{"formula": "Sc7 Sn2 Te2", "sg": "Imm2, No. 44", "xc": "PET-OMat-S (machine-learned potential)", "cell volume V [Å³]": 535.5, "number of formula units Z": 2}
{"formula": "Cd1 H4", "sg": "P1, No. 1", "xc": "r2SCAN+rVV10", "cell volume V [Å³]": 65.15, "number of atoms in the cell": 5, "volume per atom [Å³]": 13.03}
{"formula": "Al3 B3 N3 P2 Sb1", "sg": "P31m, No. 157", "xc": "PBEsol", "cell volume V [Å³]": 147.7, "number of formula units Z": 1}
{"formula": "Ag1 Cu4 Pt2 Ru1", "sg": "R-3m, No. 166", "xc": "PBEsol", "cell volume V (hexagonal axes) [Å³]": 316.8, "number of formula units Z": 3, "volume per atom [Å³]": 13.20}
{"formula": "C3 Zn2", "sg": "C2/m, No. 12", "xc": "PBEsol", "cell volume V (Z = 2) [Å³]": 114.4}
{"formula": "Ni2AgZn", "sg": "P4/mmm", "xc": "vdW-DF3-opt2", "cell volume V [Å³]": 50.81, "number of formula units Z": 1}
{"formula": "Cs1 Ir12 Sc4 Sn2 Zn2", "sg": "I4/mmm, No. 139", "xc": "r2SCAN", "cell volume V [Å³]": 763.1, "number of formula units Z": 2, "volume per atom [Å³]": 18.17}
{"formula": "Mg1 S2 Se1 Zn2", "sg": "P3m1, No. 156", "xc": "PBEsol", "cell volume V (6 atoms) [Å³]": 128.3}